Computed values

Within HSE06 with spin–orbit coupling, holes in CuGaS2 (Pmn21) is found to have a Seebeck coefficient α for a doping density of 1e+18/cm³ at 300 K of 510 μV/K, a Seebeck coefficient α for a doping density of 1e+19/cm³ at 300 K of 314 μV/K, a Seebeck coefficient α for a doping density of 1e+20/cm³ at 300 K of 135 μV/K and a Seebeck coefficient α for a doping density of 1e+21/cm³ at 300 K of 20 μV/K.
tetragonal BeAg2SnTe4 (#82) was studied in PBEsol, where its atomic volume equals 29 Å³/atom.
NaYCr2O8 (I-4m2) was studied in r²SCAN, where its K_0 equals 86 GPa.
tetragonal PrCr2Si2C (#123) was studied in r²SCAN, where its 5d orbital population per Pr atom (occupied states) equals 2.4, its E_F-referenced center of mass of the occupied Pr 5d partial DOS equals -3.36 eV, its 3d orbital population per Cr atom (occupied states) equals 5.1, its E_F-referenced center of mass of the occupied Cr 3d partial DOS equals -2.60 eV, its 3p orbital population per Si atom (occupied states) equals 2.8 and its E_F-referenced center of mass of the occupied Si 3p partial DOS equals -3.42 eV.